DFT-r2SCAN gives KRb3Br4F4 (space group Amm2) a unit cell volume of 625.7 Å³, a number of formula units Z of 2 and a volume per atom of 26.07 Å³.

DFT-HSE06 predicts that Ba2CoPtN (space group P4/mmm) has a unit-cell volume (Z = 1) of 116.7 Å³.

DFT-r2SCAN gives TiMn4In (space group F-43m) (remark: doubtful) a unit-cell volume of 402.0 Å³ and a number of atoms in the cell of 24.

DFT-r2SCAN gives CsIn2 (space group Imma) a unit cell volume of 439.8 Å³ and a number of atoms in the cell of 12.

r²SCAN+rVV10 predicts that Fr2LiLaBr6 (space group Fm-3m) has a unit cell volume (40 atoms) of 1421 Å³.

r²SCAN+rVV10 gives GePb8C3 (space group P3m1) a unit cell volume (12 atoms) of 312.6 Å³.

PET-OMat-S (machine-learned potential) gives In2Ga2Sb3P (space group R3m) a unit cell volume (hexagonal axes) of 743.3 Å³ and a number of formula units Z of 3.

DFT-r2SCAN predicts that Mn3Al4 (space group Immm) has a unit cell volume of 201.7 Å³, a number of atoms in the cell of 14 and a volume per atom of 14.41 Å³.

r²SCAN+rVV10 gives CsV2OS2 (space group P4/mmm) a conventional cell volume of 116.8 Å³ and a number of atoms in the cell of 6.

MACE-MPA-0 (machine-learned potential) gives Hf4Mo (space group R-3m) a unit cell volume (hexagonal axes, 15 atoms) of 313.0 Å³.

Stillinger-Weber (force field) predicts that Cd2SeTe (space group Pmn21) has a cell volume V of 245.6 Å³, a number of atoms in the cell of 8 and a volume per atom of 30.70 Å³.

DFT-r2SCAN predicts that Gd3InO6 (space group R-3) has a cell volume (hexagonal axes, 60 atoms) of 903.6 Å³.

r²SCAN+rVV10 gives Ba3In2Ge2Br2 (space group P63/mmc) a unit-cell volume (18 atoms) of 603.2 Å³.

DFT-r2SCAN gives HfZr3N4 (space group P-6m2) a unit-cell volume of 95.60 Å³ and a number of formula units Z of 1.

DFT-r2SCAN predicts that FeNi8Ga3 (space group P4/mmm) has a cell volume of 269.5 Å³, a number of formula units Z of 2 and a volume per atom of 11.23 Å³.

DFT-PBE gives Gd3Mg2Au5 (space group R-3m) a unit cell volume (hexagonal axes, Z = 3) of 663.6 Å³ and a volume per atom of 22.12 Å³.

AM05 predicts that TaWMo4 (space group Cmmm) has a unit cell volume of 187.2 Å³, a number of atoms in the cell of 12 and a volume per atom of 15.60 Å³.

r²SCAN+U gives LuNiO2 (space group I41/amd) a conventional cell volume (Z = 4) of 198.4 Å³.

DFT-PBEsol gives Ga3As2N (space group I-4m2) a conventional cell volume of 220.0 Å³, a number of atoms in the cell of 12 and a volume per atom of 18.34 Å³.

r²SCAN+rVV10 predicts that Li2SrSnTe4 (space group I-42m) has a unit cell volume (Z = 2) of 506.1 Å³.

MACE-MPA-0 (machine-learned potential) gives Ge3Zr2HfO9 (space group P-3m1) a volume of the conventional unit cell (Z = 1) of 221.9 Å³.

DFT-r2SCAN predicts that MnPd7 (space group R-3m) (remark: doubtful) has a unit-cell volume (hexagonal axes) of 357.6 Å³ and a number of formula units Z of 3.

DFT-PBEsol gives CaCu2Si2 (space group I4/mmm) a unit cell volume of 157.3 Å³ and a number of formula units Z of 2.

DFT-r2SCAN predicts that Ca3NSb (space group P63/mmc) has a cell volume of 241.1 Å³ and a number of atoms in the cell of 10.

DFT-r2SCAN gives LaMgGa2Al2 (space group P-3m1) a volume of the unit cell (6 atoms) of 124.0 Å³.

DFT-HSE06 gives Zr2Mo (space group Fmmm) a volume of the unit cell of 246.6 Å³ and a number of atoms in the cell of 12.

DFT-PBEsol gives LiAcPb2Se4 (space group I4/mmm) a unit cell volume of 448.1 Å³, a number of atoms in the cell of 16 and a volume per atom of 28.01 Å³.

r²SCAN+rVV10 predicts that AlMoCl6 (space group P2/c) has a unit cell volume (16 atoms) of 362.7 Å³.

r²SCANh predicts that Ga24TiGe5O48 (space group P2/m) has a unit-cell volume of 842.4 Å³ and a number of formula units Z of 1.

DFT-r2SCAN gives CoPtO2 (space group R-3m) a volume of the conventional unit cell (hexagonal axes, 12 atoms) of 122.8 Å³.

DFT-r2SCAN gives LaSe2 (lanthanum diselenide) (space group P21/c) a conventional cell volume (12 atoms) of 315.9 Å³.

DFT-HSE06 gives In2Ga2Sb3As (space group P3m1) a cell volume of 243.8 Å³, a number of atoms in the cell of 8 and a volume per atom of 30.47 Å³.